* K2Zr3OF12 in R-3m: r2SCAN shifted to the HSE06 gap n(E ⊥ c) at 589 nm 1.58, refractive index n_c at 589 nm 1.59
* AgHgNiF6 in C2/c: r2SCAN+U shifted to the HSE06 gap refractive index along the b axis at 589 nm 1.88, principal refractive index at 589 nm (axis nearly normal to the ab plane) 1.96, refractive index at 589 nm for light polarized at 6° to a 2.20
* Eu3Zn2Sb3O14 in R-3m: r2SCAN shifted to the HSE06 gap n(E ⊥ c) at 589 nm 2.01, refractive index n_c at 589 nm 2.00
* Li2CoFeO4 in C2/c: r2SCAN+U shifted to the HSE06 gap optical constant n at 589 nm 2.39
* LaInO3 in P21/m: r2SCAN shifted to the HSE06 gap refractive index (589 nm, 24° from c) 1.94, refractive index along the b axis at 589 nm 1.98, refractive index at 589 nm for light polarized at 39° to a 2.03
* NaAlVF6 in P-31c: r2SCAN+U shifted to the HSE06 gap n(E ⊥ c) at 589 nm 1.42, refractive index n_c at 589 nm 1.41
* Rb(NH3)2Cl in Ibam: r2SCAN+rVV10 shifted to the HSE06 gap RI at 589 nm (along a) 1.57, refractive index along the b axis at 589 nm 1.57, refractive index n_c at 589 nm 1.58
* RbNa2Np2O7 in I4/mmm: r2SCAN shifted to the HSE06 gap n(E ⊥ c) at 589 nm 2.09, refractive index n_c at 589 nm 2.00
* β-lithium stannate: r2SCAN shifted to the HSE06 gap n(589 nm, E ⊥ ab) 1.82, RI at 589 nm (along a) 1.85, refractive index along the b axis at 589 nm 1.85
* KPbYCl6 in P-31c: r2SCAN shifted to the HSE06 gap+SOC n(E ⊥ c) at 589 nm 1.84, refractive index n_c at 589 nm 1.78
* C6H11Cl13N2Zn6 in C2: r2SCAN+rVV10 shifted to the HSE06 gap refractive index at 589 nm nearly normal to the bc plane 1.71, refractive index (589 nm, 6° from c) 1.75, refractive index along the b axis at 589 nm 1.75
* K4U3O8(AsO4)2 in P21/c: r2SCAN shifted to the HSE06 gap+SOC refractive index along the b axis at 589 nm 1.81, n(589 nm, E ⊥ ab) 1.83, RI at 589 nm (along a) 1.85
* Na4ZnNp3N8 in R-3m: r2SCAN shifted to the HSE06 gap n(E ⊥ c) at 589 nm 3.16, refractive index n_c at 589 nm 2.35
* MgZnGeO4 in Imma: r2SCAN shifted to the HSE06 gap RI at 589 nm (along a) 1.85, refractive index along the b axis at 589 nm 1.87, refractive index n_c at 589 nm 1.86
* Na2YVF8 in Cmmm: r2SCAN+U shifted to the HSE06 gap RI at 589 nm (along a) 1.47, refractive index along the b axis at 589 nm 1.40, refractive index n_c at 589 nm 1.44
* Na2SO4·8H2O in P-1: r2SCAN+rVV10 shifted to the HSE06 gap refractive index at 589 nm for light polarized at 45° to a 1.48, refractive index at 589 nm for light polarized at 46° to a 1.48, refractive index (589 nm, 38° from c) 1.49
* C18H14BrNO2S in P-1: r2SCAN+rVV10 shifted to the HSE06 gap n(589 nm) at 20° from the b axis 1.64, refractive index (589 nm, 53° from c) 1.94, refractive index at 589 nm for light polarized at 30° to a 2.17
* Ti(HPO3)2 in P-3: r2SCAN+U+rVV10 shifted to the HSE06 gap n(E ⊥ c) at 589 nm 1.89, refractive index n_c at 589 nm 1.79
* Al2SnO4F2 in Pnma: r2SCAN shifted to the HSE06 gap RI at 589 nm (along a) 1.69, refractive index along the b axis at 589 nm 1.68, refractive index n_c at 589 nm 1.70
* Na2Al2As3 in P21/c: r2SCAN shifted to the HSE06 gap principal refractive index at 589 nm (axis nearly normal to the ab plane) 3.04, refractive index at 589 nm for light polarized at 6° to a 3.19, refractive index along the b axis at 589 nm 3.32
* Tl3PmDy2S6 in C2/m: r2SCAN+rVV10 shifted to the HSE06 gap RI at 589 nm (along a) 2.75, refractive index along the b axis at 589 nm 2.75, n(589 nm, E ⊥ ab) 2.83
* CaAg2InCl8 in P2/m: r2SCAN+rVV10 shifted to the HSE06 gap refractive index along the b axis at 589 nm 2.02, refractive index (589 nm, 30° from c) 1.87, refractive index at 589 nm for light polarized at 34° to a 2.35
* IrSF in R3m: r2SCAN shifted to the HSE06 gap+SOC n(E ⊥ c) at 589 nm 3.36, refractive index n_c at 589 nm 2.35
* NaGaS3 in P21: r2SCAN shifted to the HSE06 gap principal refractive index at 589 nm (axis nearly normal to the ab plane) 2.13, refractive index along the b axis at 589 nm 2.22, refractive index at 589 nm for light polarized at 5° to a 2.37